DFT results

Task: estimate the diffusion Monte Carlo on cohesion (with LDA's fixed nodes) result for BaMg₂Sb₂ in P3̄m1.
Answer: E_coh (DMC) 2.98 eV/atom

Task: estimate the diffusion Monte Carlo on cohesion (with LDA's fixed nodes) result for LiCaN in Pnma.
Answer: E_coh (DMC) 3.46 eV/atom